- F-43m InP(110) on Pnma Sb2Se3(100): r2SCAN+rVV10 with HSE06 band edges valence offset (film less substrate) 0.68 eV, conduction offset (film less substrate) 0.72 eV
- Pb2O3 (P21/c): HSE06 hybrid DFT theoretical band gap 2.00 eV
- Ca$_{2}$CrN$_{3}$ (P-1, No. 2): r2SCAN meta-GGA mean electron effective mass 1.80 electron masses
- Ca2LuAgTe4 (P2/m): MS2 (remark: doubtful: it includes the strain energy of another functional's geometry) formation energy -1.21 eV per atom